When NbSeS (R3m) is calculated with r2SCAN+rVV10, the effective mass of electrons in the (001) plane is 2.2 m_e and the m<sub>e</sub>* along c is 22 m_e. We ran r²SCAN on rhombohedral Sc<sub>3</sub>TiFe<sub>8</sub> (R3m, no. 160) and found that its J<sub>s</sub> is 0.92 T and its spin polarisation at the Fermi level is 47 %. Measurements on AgSbO3 (phase not stated) find a band gap of 2.3 eV. When cubic silver metaantimonate (AgSbO<sub>3</sub>) (Pn-3, no. 201) is calculated with r²SCAN, the computed E<sub>gap</sub> is 0.75 eV. When trigonal TiPt<sub>3</sub>S<sub>8</sub> (P-3m1, no. 164) is calculated with rev-vdW-DF2, the volume per atom is 18.6 Å3/atom. When orthorhombic EuPtGa (Pnma, no. 62) is calculated with r²SCAN, the electric field gradient V<sub>zz</sub> at Eu is 5.51 ×10²¹ V/m², the modulus of the europium nuclear quadrupole coupling e²Qq/h is 120 MHz, the frequency of the uppermost Eu NQR line is 35.9 MHz, the electric field gradient V<sub>zz</sub> at Ga is 3.88 ×10²¹ V/m² and the EFG asymmetry parameter η at the Ga site is 0.68. We ran r²SCAN on tetragonal Sc<sub>2</sub>Ti<sub>2</sub>BiSb (I4mm, no. 107) and found that its magnetic moment is 0.00 μB per atom. When orthorhombic TlH<sub>2</sub>SCl (Pmma, no. 51) is calculated with r2SCAN with spin–orbit coupling, the valence-band spin splitting is 0.00 meV, the valence-band linear Rashba/Dresselhaus spin-splitting coefficient is 0.00 eV Å, the conduction band spin-splitting energy is 0.00 meV and the spin-splitting coefficient α<sub>CB</sub> is 0.00 eV Å. We ran r2SCAN+rVV10 on Pnma Sb2S3(100) on Pnma Sb2Se3(100) and found that its interfacial work of separation is 0.428 J m⁻², its shortest film–substrate distance is 3.49 Å and its interfacial dipole energy is 0.117 eV. When rhombohedral RbKHg<sub>2</sub>Br<sub>6</sub> (R3, no. 146) is calculated with HSE, the computed smallest direct gap is 0.76 eV, the computed band gap in the presence of spin-orbit coupling is 0.70 eV and the computed SOC-corrected minimum direct gap is 0.70 eV. We ran GGA-PBEsol on monoclinic RbGdSeS (P2/m, no. 10) and found that its lowest ω<sub>opt</sub>(Γ) (< 0 if imaginary) is 51.31 cm^-1. We ran HSE on monoclinic Na<sub>2</sub>Mn<sub>2</sub>TiS<sub>6</sub> (C2/m, no. 12) and found that its computed smallest direct gap is 1.48 eV. We ran r²SCAN on TaFeRu2 (Fm-3m) and found that its R(450 nm) is 55 %, its R(550 nm) is 50 %, its R(633 nm) is 56 % and its R(650 nm) is 57 %.